Ni2InSn2 intermetallic (Pmmn, No. 59)
functional: r2SCAN
CIELAB lightness L*: 82
CIELAB red-green coordinate a*: -1
CIELAB b*: 13
CIELAB chroma C*: 13

Rh5PtZn6 intermetallic (Cmmm, No. 65)
functional: r2SCAN
CIELAB lightness L*: 77
CIELAB red-green coordinate a*: -1
CIELAB b*: 0.00
CIELAB chroma C*: 1

YMgPt4Al2 intermetallic (R-3m, No. 166)
functional: r2SCAN
CIELAB lightness L*: 86
CIELAB red-green coordinate a*: -3
CIELAB b*: 9
CIELAB chroma C*: 9

Ca5Ag2Sn5 intermetallic (C2/m, No. 12)
functional: r2SCAN
CIELAB lightness L*: 75
CIELAB red-green coordinate a*: -1
CIELAB b*: -4
CIELAB chroma C*: 4

Nd2Cu2Cd (Cmmm)
functional: r2SCAN
CIELAB lightness L*: 78
CIELAB red-green coordinate a*: 2
CIELAB b*: 10
CIELAB chroma C*: 11

zirconium gallium germanide (Zr4Ga3Ge) (Pmm2, No. 25)
functional: r2SCAN
CIELAB lightness L*: 74
CIELAB red-green coordinate a*: 0.00
CIELAB b*: 3
CIELAB chroma C*: 3

calcium lanthanum nitride (CaLaN) (P3m1, No. 156)
functional: r2SCAN+rVV10
CIELAB lightness L*: 58
CIELAB red-green coordinate a*: 9
CIELAB b*: 19
CIELAB chroma C*: 22

LaGa2Bi intermetallic (P4/mmm, No. 123)
functional: r2SCAN+rVV10
CIELAB lightness L*: 87
CIELAB red-green coordinate a*: 3
CIELAB b*: 5
CIELAB chroma C*: 6

La3Rh4Ga4 intermetallic (C2/m, No. 12)
functional: r2SCAN
CIELAB lightness L*: 80
CIELAB red-green coordinate a*: -1
CIELAB b*: 2
CIELAB chroma C*: 2

SrFe3Ge2 (P63/mmc)
functional: r2SCAN
CIELAB lightness L*: 74
CIELAB red-green coordinate a*: 5
CIELAB b*: 6
CIELAB chroma C*: 8

scandium iridium boride (Sc3IrB7) (Cmcm, No. 63)
functional: r2SCAN
CIELAB lightness L*: 72
CIELAB red-green coordinate a*: -3
CIELAB b*: 2
CIELAB chroma C*: 4

MgZrRhGa (F-43m)
functional: r2SCAN
CIELAB lightness L*: 74
CIELAB red-green coordinate a*: -1
CIELAB b*: 3
CIELAB chroma C*: 3

MgCuZn intermetallic (Imma, No. 74)
functional: r2SCAN
CIELAB lightness L*: 87
CIELAB red-green coordinate a*: 1
CIELAB b*: 7
CIELAB chroma C*: 7

Mg5Pt3 intermetallic (I4/mcm, No. 140)
functional: r2SCAN
CIELAB lightness L*: 80
CIELAB red-green coordinate a*: 4
CIELAB b*: 1
CIELAB chroma C*: 4

GeP (R3m, No. 160)
functional: r2SCAN+rVV10
CIELAB lightness L*: 67
CIELAB red-green coordinate a*: 0.00
CIELAB b*: -5
CIELAB chroma C*: 5

silver gold fluoride (Ag8AuF6) (P-3, No. 147)
functional: r2SCAN
CIELAB lightness L*: 52
CIELAB red-green coordinate a*: -4
CIELAB b*: 5
CIELAB chroma C*: 6

nickel zirconium silicide (Ni2ZrSi) (P63/mmc, No. 194)
functional: r2SCAN
CIELAB lightness L*: 73
CIELAB red-green coordinate a*: -6
CIELAB b*: 2
CIELAB chroma C*: 6

Ag5Zn (P4/mmm)
functional: r2SCAN
CIELAB lightness L*: 97
CIELAB red-green coordinate a*: -2
CIELAB b*: 5
CIELAB chroma C*: 5

CaCePt4 intermetallic (F-43m, No. 216)
functional: r2SCAN
CIELAB lightness L*: 79
CIELAB red-green coordinate a*: 3

radium technetium phosphide (RaTc2P2) (I4/mmm, No. 139)
functional: r2SCAN
CIELAB lightness L*: 69
CIELAB red-green coordinate a*: 7
CIELAB b*: 11
CIELAB chroma C*: 13

PdAg2 (C2/m)
functional: r2SCAN
CIELAB lightness L*: 82
CIELAB red-green coordinate a*: 0.00
CIELAB b*: 5
CIELAB chroma C*: 5

Sr2CaAu4Sn3 intermetallic (P-4m2, No. 115)
functional: r2SCAN
CIELAB lightness L*: 78
CIELAB red-green coordinate a*: 0.00
CIELAB b*: 0.00
CIELAB chroma C*: 1

manganese iron germanide (Mn2FeGe) (F-43m, No. 216)
functional: r2SCAN
CIELAB lightness L*: 77
CIELAB red-green coordinate a*: 2
CIELAB b*: 0.00
CIELAB chroma C*: 2

gallium rhodium selenide (GaRh2Se4) (Fd-3m, No. 227)
functional: r2SCAN
CIELAB lightness L*: 70
CIELAB red-green coordinate a*: -1
CIELAB b*: -5
CIELAB chroma C*: 5

Zr2Ni9Ga intermetallic (P4/mmm, No. 123)
functional: r2SCAN
CIELAB lightness L*: 82
CIELAB red-green coordinate a*: 2
CIELAB b*: 2
CIELAB chroma C*: 3

Zn2In3Ga4 intermetallic (P-1, No. 2)
functional: r2SCAN
CIELAB lightness L*: 92
CIELAB red-green coordinate a*: -1
CIELAB b*: -2
CIELAB chroma C*: 2

OsSi (Pm-3m)
functional: r2SCAN
CIELAB lightness L*: 65
CIELAB red-green coordinate a*: -4
CIELAB b*: -9
CIELAB chroma C*: 10

calcium palladium tin antimonide (Ca2Pd4Sn3Sb) (P-4m2, No. 115)
functional: r2SCAN
CIELAB lightness L*: 83
CIELAB red-green coordinate a*: -2
CIELAB b*: 23
CIELAB chroma C*: 24

Sc6GeTe5 (C2/m)
functional: r2SCAN
CIELAB lightness L*: 62
CIELAB red-green coordinate a*: -3
CIELAB b*: 0.00
CIELAB chroma C*: 3

calcium palladium phosphide (CaPd2P2) (I4/mmm, No. 139)
functional: r2SCAN
CIELAB lightness L*: 71
CIELAB red-green coordinate a*: 0.00
CIELAB b*: 4
CIELAB chroma C*: 4

SrZnGa2Sn intermetallic (Imm2, No. 44)
functional: r2SCAN
CIELAB lightness L*: 79
CIELAB red-green coordinate a*: 4
CIELAB b*: -4
CIELAB chroma C*: 6

CoPtGa2 intermetallic (P4/mmm, No. 123)
functional: r2SCAN
CIELAB lightness L*: 72
CIELAB red-green coordinate a*: 1
CIELAB b*: -3
CIELAB chroma C*: 3